DFT results

InLa3 [I4/mmm]
functional: r²SCAN
worst-axis ρ_0λ: 14.6 ×10⁻¹⁶ Ω m²
spin polarisation of the current: 9 %